1. Sr2Ag12Zn5 (R-3m): r2SCAN meta-GGA energy above hull 24 meV/atom, cohesive energy 2.52 eV/atom, states at Fermi level 0.34 per eV per atom, unenhanced Sommerfeld coefficient 15.4 mJ/(mol K²), density 8.26 g/cm³
2. CaLaMg2Ge2 (P-3m1): r2SCAN meta-GGA energy above hull 75 meV/atom, cohesive energy 3.48 eV/atom, states at Fermi level 0.33 per eV per atom, unenhanced Sommerfeld coefficient 4.68 mJ/(mol K²), density 4.34 g/cm³
3. MgRh$_{4}$Zn$_{2}$Si (magnesium rhodium zinc silicide) (P4/mmm): r2SCAN meta-GGA energy above hull 6 meV/atom, cohesive energy 4.55 eV/atom, states at Fermi level 0.27 per eV per atom, unenhanced Sommerfeld coefficient 5.12 mJ/(mol K²), density 9.28 g/cm³
4. Fe$_{2}$IrPd intermetallic (Pmmm): r2SCAN meta-GGA energy above hull 24 meV/atom, cohesive energy 5.29 eV/atom, states at Fermi level 0.56 per eV per atom, unenhanced Sommerfeld coefficient 5.24 mJ/(mol K²), density 12.56 g/cm³, formation energy with spin-orbit coupling -0.149 eV/atom